First-principles data

- orthorhombic HgSO$_4$ (Pmn2$_1$, No. 31), electrons in the conduction band: r2SCAN + spin-orbit coupling Seebeck coefficient S at room temperature and doping concentration 1e+18 cm⁻³ -372 μV K⁻¹, Seebeck coefficient S at room temperature and doping concentration 1e+19 cm⁻³ -184 μV K⁻¹, Seebeck coefficient S at room temperature and doping concentration 1e+20 cm⁻³ -55 μV K⁻¹
- orthorhombic Ag$_5$PTe$_2$S$_4$ (Amm2, No. 38), electrons in the conduction band: HSE06 + spin-orbit coupling Seebeck coefficient S at room temperature and doping concentration 1e+18 cm⁻³ -133 μV K⁻¹, Seebeck coefficient S at room temperature and doping concentration 1e+19 cm⁻³ -258 μV K⁻¹, Seebeck coefficient S at room temperature and doping concentration 1e+20 cm⁻³ -110 μV K⁻¹, Seebeck coefficient S at room temperature and doping concentration 1e+21 cm⁻³ 1 μV K⁻¹
- LaTa3O9 (C2/m), holes: r2SCAN + spin-orbit coupling Seebeck coefficient S at room temperature and doping concentration 1e+18 cm⁻³ 712 μV K⁻¹, Seebeck coefficient S at room temperature and doping concentration 1e+19 cm⁻³ 514 μV K⁻¹, Seebeck coefficient S at room temperature and doping concentration 1e+20 cm⁻³ 317 μV K⁻¹, Seebeck coefficient S at room temperature and doping concentration 1e+21 cm⁻³ 120 μV K⁻¹
- tetragonal Sc$_2$Sr$_3$O$_6$ (I4/mmm, No. 139), electrons in the conduction band: HSE06 + spin-orbit coupling Seebeck coefficient S at room temperature and doping concentration 1e+18 cm⁻³ -560 μV K⁻¹, Seebeck coefficient S at room temperature and doping concentration 1e+19 cm⁻³ -362 μV K⁻¹, Seebeck coefficient S at room temperature and doping concentration 1e+20 cm⁻³ -165 μV K⁻¹, Seebeck coefficient S at room temperature and doping concentration 1e+21 cm⁻³ -25 μV K⁻¹